{"compound": "trigonal hafnium zirconium nitride HfZr₂N₃", "space_group": "P3̄m1", "method": "r2SCAN", "temperature coefficient of resistance (TCR) at 300 K [% per K]": 0.42, "electrical resistivity at 77 K [μΩ cm]": 1.8, "electrical resistivity ρ at 300 K of a 8 nm wire oriented along the most favourable of the three axes [μΩ cm]": 25, "current-weighted electron mean free path at 300 K [nm]": 4.6, "Drude lifetime τ_D at T = 300 K [fs]": 4.3, "electronic thermal conductivity LσT at 300 K (Wiedemann–Franz) [W m⁻¹ K⁻¹]": 43}
{"compound": "LaCu4P3", "space_group": "P4/nmm", "method": "r2SCAN", "temperature coefficient of resistance (TCR) at 300 K [% per K]": 0.37, "electrical resistivity at 77 K [μΩ cm]": 4.5, "electrical resistivity ρ at 300 K of a 8 nm wire oriented along the most favourable of the three axes [μΩ cm]": 54, "current-weighted electron mean free path at 300 K [nm]": 11, "Drude lifetime τ_D at T = 300 K [fs]": 18, "electronic thermal conductivity LσT at 300 K (Wiedemann–Franz) [W m⁻¹ K⁻¹]": 24}
{"compound": "half-Heusler MgCuBi", "space_group": "F-43m", "method": "PBEsol + spin-orbit coupling", "temperature coefficient of resistance (TCR) at 300 K [% per K]": 0.35, "electrical resistivity at 77 K [μΩ cm]": 3.4, "electrical resistivity ρ at 300 K of a 8 nm wire oriented along the most favourable of the three axes [μΩ cm]": 37, "current-weighted electron mean free path at 300 K [nm]": 19, "Drude lifetime τ_D at T = 300 K [fs]": 25, "electronic thermal conductivity LσT at 300 K (Wiedemann–Franz) [W m⁻¹ K⁻¹]": 42}
{"compound": "cubic Ca-In compound CaIn", "space_group": "Pm3̄m", "method": "r2SCAN", "temperature coefficient of resistance (TCR) at 300 K [% per K]": 0.34, "electrical resistivity at 77 K [μΩ cm]": 4.8, "electrical resistivity ρ at 300 K of a 8 nm wire oriented along the most favourable of the three axes [μΩ cm]": 27, "current-weighted electron mean free path at 300 K [nm]": 6.5, "Drude lifetime τ_D at T = 300 K [fs]": 5.7, "electronic thermal conductivity LσT at 300 K (Wiedemann–Franz) [W m⁻¹ K⁻¹]": 35}